Calculated properties

r²SCAN+SOC run on rhombohedral Sn₂InN (space group R3̄m, no. 166) finished: unit cell volume (hexagonal axes, 12 atoms) = 249.9 Å³
PBEsol run on tetragonal Sc₅RhNi₄ (space group P4/mmm, no. 123) finished: volume of the unit cell (10 atoms) = 154.0 Å³
r²SCAN+rVV10 run on monoclinic Cs₂B₂S₃O₁₃ (space group P2₁/c, no. 14) finished: cell volume (Z = 4) = 1166 Å³
PBE+D3 run on wurtzite zinc sulfide (space group P6₃mc, no. 186) finished: unit cell volume (4 atoms) = 78.03 Å³
r2SCAN run on tetragonal Fe₂RuIr (space group I4/mmm, no. 139) finished: unit cell volume (Z = 2) = 105.6 Å³, volume per atom = 13.20 Å³
HISS run on rhombohedral VSnO₂ (space group R3̄m, no. 166) finished: volume of the unit cell (hexagonal axes, 12 atoms) = 161.4 Å³, volume per atom = 13.45 Å³
LDA run on trigonal RbCdBiCl₆ (space group P312, no. 149) finished: cell volume V = 271.9 Å³, number of formula units Z = 1
PBEsol run on monoclinic HfTi₂Nb₃C₅N (space group Cm, no. 8) finished: cell volume (24 atoms) = 258.6 Å³, volume per atom = 10.78 Å³
PBE run on tetragonal BeAl₂Si₂ (space group I4̄2d, no. 122) finished: unit-cell volume (20 atoms) = 373.6 Å³
PBEsol run on TaNi5 (space group P-62m) finished: conventional cell volume = 68.38 Å³, number of formula units Z = 1
HSE06 run on monoclinic Sc₄As₂Se₃ (space group C2/m, no. 12) finished: unit cell volume (18 atoms) = 417.3 Å³, volume per atom = 23.18 Å³
PBEsol run on rhombohedral Ti₂AlGaO₆ (space group R3, no. 146) finished: cell volume (hexagonal axes, 30 atoms) = 293.8 Å³
HSE06 run on monoclinic SrLiBiTe₃ (space group P2₁/m, no. 11) finished: conventional cell volume = 394.4 Å³, number of atoms in the cell = 12
PBE run on cubic C (carbon) (space group Fd3̄m, no. 227) finished: volume of the conventional unit cell = 45.52 Å³, number of atoms in the cell = 8
SevenNet-l3i5 (machine-learned potential) run on rhombohedral TiRuO₃ (space group R3c, no. 161) (remark: doubtful: it relaxed to a cell whose proportions differ from the given one's by over 8%) finished: volume of the conventional unit cell (hexagonal axes, Z = 6) = 313.0 Å³, volume per atom = 10.43 Å³
r2SCAN run on hexagonal Sc₃RhGa₃Sn₂ (space group P6̄2m, no. 189) finished: unit cell volume = 174.7 Å³, number of formula units Z = 1
PET-MAD-S 1.6+D3(BJ) (machine-learned potential) run on orthorhombic W₃MoSe₈ (space group Imm2, no. 44) finished: volume of the conventional unit cell = 499.6 Å³, number of formula units Z = 2, volume per atom = 20.81 Å³
r2SCAN run on orthorhombic Ba₈InSn₂ (space group Immm, no. 71) finished: conventional cell volume (22 atoms) = 976.1 Å³
rVV10 run on triclinic C₁₆H₄₈Ge₄Tl₂P₂ (space group P1̄, no. 2) (remark: doubtful: the cell isn't fully relaxed) finished: unit cell volume = 743.4 Å³, number of formula units Z = 1
r²SCAN0 run on trigonal KMgBiBr₆ (space group P312, no. 149) finished: unit cell volume (Z = 1) = 316.7 Å³
r2SCAN run on BaNi3As2 (space group C2/m) finished: unit cell volume (Z = 4) = 431.3 Å³, volume per atom = 17.97 Å³
r2SCAN run on tetragonal Ac₃Hf₂N₆ (space group I4/mmm, no. 139) finished: volume of the unit cell (22 atoms) = 376.0 Å³
PW91 run on Sr2SnNbO6 (space group Pmm2) finished: cell volume V (10 atoms) = 143.4 Å³
PBE0 run on tetragonal Li₃CrH₂O₂ (space group I4/mmm, no. 139) finished: cell volume = 124.2 Å³, number of atoms in the cell = 16, volume per atom = 7.760 Å³